compound  space group  method  ∂Eg/∂p [meV/GPa]  theoretical dE_g/d ln V [eV]  theoretical direct-gap volume deformation potential aV [eV]  slope of ln(magnetic moment) vs. ln(volume)  bulk modulus (K) [GPa]
C₈H₁₆N₂O₁₂Se₂V₂  P1̄  r2SCAN+rVV10  -59.8  1.40  1.34  0.10  23.5
Ba₂VF₆  P2₁/c  r2SCAN+U  148  -5.08  -5.08  0.00  34.4